- (010)-oriented orthorhombic In₂Sn₅ surface (Immm, no. 71), film thickness 11.2 Å: HSE12 work function 4.1 eV